Computed values

PBEsol gives Sn2MgO3 (Pmn21) a unit-cell volume of 222.3 Å³, a number of atoms in the cell of 12 and a volume per atom of 18.52 Å³. MACE-MPA-0 (machine-learned potential) gives GdLuO₃ (P3m1, #156) a unit-cell volume of 67.73 Å³, a number of atoms in the cell of 5 and a volume per atom of 13.55 Å³. MACE-MPA-0 (machine-learned potential) gives fersmite (calcium metaniobate) a volume of the unit cell of 473.8 Å³ and a number of formula units Z of 4. LDA predicts that InBiS₃ (C2/m, #12) has a conventional cell volume of 475.2 Å³ and a number of formula units Z of 4. PBEsol predicts that rock salt sodium hydride has a unit cell volume (8 atoms) of 110.0 Å³. r2SCAN gives LiSiPS (Pca2₁, #29) a volume of the unit cell of 309.6 Å³ and a number of atoms in the cell of 16. PBEsol predicts that tetrairon nitride (Fe₄N) (Pm-3m, #221) (remark: doubtful) has a unit cell volume of 50.64 Å³ and a number of atoms in the cell of 5. PBE predicts that Ti₂CrH₆ (P-3m1, #164) has a cell volume V (Z = 1) of 60.93 Å³.